First-principles data

When stannite Cu2CdGeSe4 is calculated with r2SCAN, the enthalpy of formation is -0.42 eV per atom.

We ran r2SCAN on Mg2CoRuSb2 (space group Ibam) and found that its Vzz at the Mg nucleus is -0.68 ×10²¹ V/m², its asymmetry parameter of the electric field gradient at Mg is 0.01, its Mg quadrupolar coupling constant CQ (absolute value) is 3.27 MHz, its Mg NQR frequency ν_NQR (highest line) is 0.980 MHz, its Vzz at the Co nucleus is -2.97 ×10²¹ V/m² and its asymmetry parameter of the electric field gradient at Co is 0.08.

We ran r2SCAN on CaAu2Bi (space group #38) and found that its average volume per atom is 24.5 Å^3/atom.

We ran r²SCAN+rVV10 on LaCuSnSe3 (space group #11) and found that its incompressibility is 45 GPa.